VNb3C2N2 (P4/mmm, #123) | HSE06 | volume of the unit cell (Z = 1) 82.32 Å³
TaNbW2S8 (P-6m2, #187) | vdW-DF-C09 | volume of the unit cell 215.9 Å³ | number of formula units Z 1
KAgPuCl5 (C2/c, #15) | r²SCAN+rVV10 | volume of the unit cell (Z = 4) 947.8 Å³ | volume per atom 29.62 Å³
Sc4CoGe8 (Pmm2, #25) | PBEsol | volume of the unit cell (13 atoms) 223.9 Å³
Ce2O2Se (P-3m1) | r²SCAN | volume of the unit cell 99.65 Å³ | number of formula units Z 1
MgCd2Hg2O5 (P1, #1) | PBEsol | volume of the unit cell 156.5 Å³ | number of formula units Z 1 | volume per atom 15.65 Å³
Cu9Se8 (R3m, #160) | r²SCAN+rVV10 | volume of the unit cell (hexagonal axes, Z = 3) 981.2 Å³
LaPtAl (Pnma) | PBEsol | volume of the unit cell 253.5 Å³ | number of formula units Z 4 | volume per atom 21.13 Å³
ScHfNb2N4 (P-3m1, #164) | r²SCAN | volume of the unit cell 87.76 Å³ | number of atoms in the cell 8
ScAs3Se6 (R3m, #160) | PET-OMat-S+D3(BJ) (machine-learned potential) | volume of the unit cell (hexagonal axes) 685.3 Å³ | number of atoms in the cell 30
Zn3PCl3 (Pm, #6) | PBEsol | volume of the unit cell (Z = 1) 166.2 Å³
Ba3Rh4Ge16 (I4/mmm, #139) | r²SCAN | volume of the unit cell (Z = 2) 956.8 Å³
Ga2Al3BN6 (R3, #146) | r²SCAN | volume of the unit cell (hexagonal axes) 355.1 Å³ | number of formula units Z 3
TaTc2O9 (P-3m1) | r²SCAN | volume of the unit cell 150.4 Å³ | number of atoms in the cell 12
CuAuBiSn2 (P3m1, #156) | PBEsol | volume of the unit cell 115.2 Å³ | number of formula units Z 1 | volume per atom 23.04 Å³
arsenic (Cmmm, #65) | PBE | volume of the unit cell 123.5 Å³ | number of atoms in the cell 6
CsSn(CO3)F (Cm, #8) | r²SCAN | volume of the unit cell 273.0 Å³ | number of atoms in the cell 14
PbSn2Te3 (P-3m1) | N12 | volume of the unit cell 194.3 Å³ | number of formula units Z 1
ZnGa4P4S (R3m, #160) | PBEsol | volume of the unit cell (hexagonal axes, Z = 3) 599.4 Å³ | volume per atom 19.98 Å³
Cd4Hg2S3Te3 (Cm, #8) | PBEsol | volume of the unit cell (24 atoms) 703.2 Å³
Ba3CdO4 (Amm2, #38) | WC | volume of the unit cell (16 atoms) 317.9 Å³
CdSnBr6 (R-3, #148) | vdW-DF-cx | volume of the unit cell (hexagonal axes) 698.5 Å³ | number of formula units Z 3
Tl2SnS3 (Cmcm, #63) | HSE06 | volume of the unit cell (Z = 4) 701.0 Å³
Na2CO3 (C2/m) | PET-OMAD-S (machine-learned potential) | volume of the unit cell 276.8 Å³ | number of formula units Z 4 | volume per atom 11.54 Å³
Cs3SbBr6 (Fm-3m) | revTPSS | volume of the unit cell (40 atoms) 1919 Å³
B2 NiSi (Pm-3m) | r²SCAN | volume of the unit cell 21.94 Å³ | number of atoms in the cell 2 | volume per atom 10.97 Å³
ScNiRhPt (Pmmm, #47) | r²SCAN | volume of the unit cell (Z = 1) 57.84 Å³
Sr3O2Te (P-3m1, #164) | MACE-MPA-0+D3(BJ) (machine-learned potential) | volume of the unit cell 136.4 Å³ | number of atoms in the cell 6
Ti2Si4C5 (R-3m, #166) | rVV10 | volume of the unit cell (hexagonal axes, 33 atoms) 363.8 Å³
Ge2Ga2Te5 (Cm, #8) | PBE | volume of the unit cell 519.5 Å³ | number of formula units Z 2
Tl2In (P63/mmc, #194) | optB86b-vdW | volume of the unit cell 172.7 Å³ | number of atoms in the cell 6 | volume per atom 28.78 Å³
RuCo2NiSi8 (Cm, #8) | SevenNet-0 (machine-learned potential) (remark: doubtful: it relaxed to a cell whose proportions differ from the given one's by over 8%) | volume of the unit cell 321.2 Å³ | number of atoms in the cell 24 | volume per atom 13.38 Å³